{"compound": "alpha-Si3N4", "space_group": "P31c, #159", "system": "arsenic at the nitrogen position, multiplicity 6, Wyckoff letter c, fractional position 0.0, 0.69, 0.04", "method": "HSE06", "remark": "further charges may be stable", "(2+/+) charge transition level above the VBM [eV]": 0.94, "(2+/+) charge transition level below the CBM [eV]": 5.20, "(+/0) charge transition level above the VBM [eV]": 1.23, "donor ionization energy (+/0) [eV]": 4.91, "(0/2−) charge transition level above the VBM [eV]": 5.21, "(0/2−) charge transition level below the CBM [eV]": 0.93}
{"compound": "CdTiGeO5", "space_group": "C2/c, #15", "method": "r2SCAN", "shortest Ge–O bond length [Å]": 1.75, "shortest Ti–O bond length [Å]": 1.90, "shortest Cd–O bond length [Å]": 2.26}
{"compound": "AuSbSe", "space_group": "C2/c, #15", "method": "r²SCAN+rVV10", "effective electron mass at 16° to the a* axis [m_0]": 0.13, "electron mass parallel to the b-axis [m_0]": 0.32, "effective electron mass at 16° to the c direction [m_0]": 0.40}
{"compound": "C22H36MnN6O12", "space_group": "P-1, #2", "method": "r²SCAN+rVV10 shifted to the HSE06 gap", "refractive index extrapolated to infinite wavelength": 1.63, "high-frequency relative permittivity": 2.67, "n at 589 nm": 1.66, "Δn (long-wavelength limit)": 0.247, "Δn(589 nm)": 0.269, "ν_d": 41}
{"compound": "BiWSbO6", "space_group": "C2", "system": "holes", "method": "r²SCAN + spin-orbit coupling", "thermopower at 600 K for a doping level of 1e+18 cm⁻³ [μV/K]": 728, "thermopower at 600 K for a doping level of 1e+19 cm⁻³ [μV/K]": 530, "thermopower at 600 K for a doping level of 1e+20 cm⁻³ [μV/K]": 332, "thermopower at 600 K for a doping level of 1e+21 cm⁻³ [μV/K]": 139}
{"compound": "C6H3N2SBr", "space_group": "P-1", "method": "r²SCAN+rVV10", "2p-projected electron count per C site in the occupied bands": 2.7, "C 2p-band center vs. VBM (occupied states) [eV]": -4.93, "1s-projected electron count per H site in the occupied bands": 0.7, "H 1s-band center vs. VBM (occupied states) [eV]": -5.70, "2p-projected electron count per N site in the occupied bands": 3.6, "N 2p-band center vs. VBM (occupied states) [eV]": -3.65}
{"compound": "CaAuAs", "space_group": "P-6m2, #187", "method": "WC", "N(E) within ~0.2 eV of E_F [states/eV per atom]": 0.281, "Fermi-surface average of v_F [10⁵ m/s]": 4.497}
{"compound": "I4/mmm TaNi2(110) on Cmc21 HfGeTe4(010)", "method": "r²SCAN+rVV10 with HSE06 band edges", "remark": "this method failed a lab check: a barrier's change between two metals on one substrate", "n-type SBH [eV]": 0.33, "p-type SBH [eV]": 0.33}
{"compound": "RbK2LaBr6", "space_group": "R3, #146", "system": "biaxially strained by +1% in the (0001) plane", "method": "HSE06", "calculated E_g^dir [eV]": 5.739}
{"compound": "Fe2MnAl", "space_group": "I4/mmm, #139", "method": "r2SCAN", "atomic volume [Å^3/atom]": 12.6}
{"compound": "C16H6Cl2N4", "space_group": "P21/c", "system": "at 2 GPa", "method": "mBEEF", "direction-averaged hole mass m_h (harmonic mean) [m_0]": 2.440}
{"compound": "LaBi2O4Se", "space_group": "P4/mmm, #123", "method": "r2SCAN", "EFG V_zz (La) [×10²¹ V/m²]": -13.9, "EFG asymmetry (La)": 0.00, "magnitude of e²qQ/h at the La site [MHz]": 69.1, "highest-frequency La NQR line [MHz]": 14.8, "EFG V_zz (Bi) [×10²¹ V/m²]": -18.8, "EFG asymmetry (Bi)": 0.00}